Computed values

[r2SCAN] TaAl2 (Pnma): resistivity–mean free path product along the worst axis = 21.5 ×10⁻¹⁶ Ω m²
[r2SCAN+rVV10 with HSE06 band edges] MoTe2 (P-6m2), vacancy on the molybdenum sublattice, at (x, y, z) = (0, 0, 0.25), Wyckoff 2g (remark: further charges may be stable): PL FWHM (300 K, hole capture, initial charge -1) = 0.17 eV
[r2SCAN+U] CaCoSnO4 (Imma): magnitude of m_s(Co) with SOC = 2.63 μ_B
[HSE06] antiferrodistortive SrTiO3, titanium-site magnesium paired with titanium-site niobium (remark: sensitive to the host's soft mode; the perfect host can distort, which the reference lacks; the host may rearrange around Mg_Ti–Nb_Ti(+1)): E(+/−) - E_VBM = 0.66 eV
[PBEsol] Hf2MnRh (P4/mmm), uniaxial [110] strain of -0.8%: density of states within about 0.2 eV of the Fermi energy = 0.297 states/eV per atom, average Fermi velocity = 3.841 10⁵ m/s, strain energy E_s = 0.628 meV/atom, σ (uniaxial, tension positive) = -1.589 GPa
[r2SCAN shifted to the HSE06 gap] Tl3CdNp2O9 (P-3m1): computed excess of the optical onset over the energy gap = 0.16 eV, energy at which direct absorption first reaches 10 per micrometre = 3.40 eV, α_direct at λ = 589 nm = 4.0 per μm, photovoltaic efficiency limit of a 0.5 μm film from direct optical transitions = 22.9 %
[r2SCAN] TaRhCu (Imm2): volume-specific absorption cross-section σ_abs/V of a small sphere in H₂O (400–700 nm) = 9.7 μm²/μm³, volume-specific absorption cross-section σ_abs/V of a small sphere in H₂O (700–1350 nm) = 4.4 μm²/μm³
[r2SCAN+rVV10] Na3ErCl6 (P21/c): average Na Bader charge = 0.89 e, average Er Bader charge = 2.13 e, average Cl Bader charge = -0.80 e
[r2SCAN] Pd2Si on 6H-SiC(000-1): interface energy per unit area = 1.84 J/m^2
[HSE06] anatase TiO2 (I4_1/amd), titanium-site aluminum paired with titanium-site yttrium (remark: the host may rearrange around Al_Ti–Y_Ti(+1); a lower state of Al_Ti–Y_Ti(+1) may be missing; shallow levels aren't counted): highest stable charge state q_max = 1 e
[r2SCAN+U] Ca3Co2O7 (Cmc2_1): shear modulus = 65.9 GPa, Young's modulus = 172 GPa, lateral contraction ratio ν = 0.31, ρ_calc = 4.46 g/cc, bulk modulus B = 148 GPa, universal anisotropy index A^U = 0.37
[r2SCAN] Sc4GaSe2S (P2/m): R at λ = 450 nm = 33 %, R at λ = 550 nm = 39 %, R at λ = 633 nm = 43 %, R at λ = 650 nm = 44 %
[r2SCAN] MgAuIn2 (Cmcm): principal component of the electric field gradient at the magnesium site = -1.72 ×10²¹ V/m², EFG asymmetry parameter η at the Mg site = 0.94, abs(C_Q) for Mg = 8.29 MHz, highest zero-field quadrupole resonance frequency of the Mg nuclei = 2.21 MHz, principal component of the electric field gradient at the indium site = -2.37 ×10²¹ V/m², EFG asymmetry parameter η at the In site = 0.12
[r2SCAN] Sc4CoBi (C2/c): Bi 6p electron count per atom (filled states) = 4.1, occupied Bi 6p band center relative to the Fermi level = -3.23 eV
[r2SCAN] Y3Rh3Ga8 (Immm): Rh–Ga nearest-neighbor distance = 2.53 angstrom, Y–Rh nearest-neighbor distance = 2.97 angstrom, Y–Ga nearest-neighbor distance = 3.03 angstrom
[r2SCAN+rVV10] GaIn2SbTe6 (Pm): density of states within about 0.2 eV of the Fermi energy = 0.211 states/eV per atom
[r2SCAN+rVV10] Sr6SeS5 (C2/m): mean Sr on-site force constant = 85 N/m, mean Se on-site force constant = 88 N/m, mean S on-site force constant = 79 N/m
[r2SCAN+rVV10] Mg3Si4O10(O2) (Cc): volume per atom = 12.0 A^3/atom
[r2SCAN+rVV10] MgGeI4 (C2/m): abs(C_Q) for Ge = 1.28 MHz, highest zero-field quadrupole resonance frequency of the Ge nuclei = 0.204 MHz
[r2SCAN] Hf5N4 (P-3m1): enthalpy of formation = -1.73 eV atom⁻¹
[r2SCAN] AcCoPH (P4/nmm): Co–P nearest-neighbor distance = 2.25 angstrom, Ac–H nearest-neighbor distance = 2.56 angstrom
[r2SCAN] ordered Ga0.5Al1.5O3 (R-3): rate of change of the top mode's frequency with pressure = 3.9 cm-1/GPa, Gruneisen parameter of the highest phonon mode = 1.18, lowest mode gamma of vibrations at 50 cm-1 or higher = 0.85, bulk modulus (K) = 251 GPa
[r2SCAN] Sr3PtSn3 (Imm2): computed E_g = 0.00 eV
[r2SCAN] NbIr2Cu (I4/mmm): plasma energy ħω_p = 5.69 eV, rms band velocity at the Fermi level = 5.92 ×10⁵ m/s, ρ_0λ product = 9.49 ×10⁻¹⁶ Ω m², minimum plasma frequency = 4.98 eV, maximum plasma frequency = 6.89 eV, product of resistivity and electron mean free path along the most favourable axis = 6.62 ×10⁻¹⁶ Ω m²
[r2SCAN+U] SrCo4O8 (C2/m), temperature: 300 K: grain-interior phonon thermal conductivity parallel to a at 100 nm grain size = 22 W/m-K, phonon thermal conductivity in the b direction inside one 100 nm grain = 26 W/m-K, lattice thermal conductivity along the c axis within a single 100 nm grain = 7.1 W/m-K
[r2SCAN] BiB3O6 (Pca2_1), neutral vacancy on the boron sublattice, lattice site 4a (0.0 0.82 0.08), μ_B at the B-rich limit: formation energy before relaxation = 11.69 eV, total moment difference (final − initial) = 1 μ_B
[r2SCAN+U] CuMn2(PO4)2 (P-1): Cu-projected ⟨ω_ph⟩ = 208 1/cm, Mn-projected ⟨ω_ph⟩ = 189 1/cm, P-projected ⟨ω_ph⟩ = 633 1/cm, O-projected ⟨ω_ph⟩ = 510 1/cm
[r2SCAN] PrCoGa(100) (Pnma), Pr termination above Co: outward displacement of the outermost Pr atoms relative to the slab centre = -0.15 angstrom
[r2SCAN+rVV10 with HSE06 band edges] Rb6InP3S14 (C2/c): E_C − E_F at the n-type dopability limit = 1.11 eV
[PBEsol] BaTaP2 (R-3m): enthalpy of formation = -0.83 eV atom⁻¹
[r2SCAN] MnNi6Rh2 (C2/m): saturation magnetisation μ_0M_s = 1.06 T, P(E_F) = -48 %
[r2SCAN+rVV10] BaSrPdAl (R3m) (remark: metallic, and in good metals electrons carry most of the heat): electronic part of the thermal conductivity (WF law, r2SCAN, 300 K) = 10 W/m-K, ratio of bulk modulus to shear modulus = 3.42, longitudinal sound velocity = 2.55 km/s, transverse acoustic velocity = 1.17 km/s, average sound velocity = 1.32 km/s, Debye temperature T_D = 119 K, amorphous limit of the lattice thermal conductivity = 0.25 W/m-K